Computed values

At the the RPA on the volume (on r2SCAN's orbitals) level, rhombohedral MgHfO$_{3}$ (R$\bar{3}$, #148) shows a volume in the random-phase approximation of 11.44 Å^3/atom.